Computed values

CaAg11Al (space group No. 12) by r²SCAN -> L* value 93, a* (CIELAB colour) 0.00, b* value 4, CIELAB chroma C* 4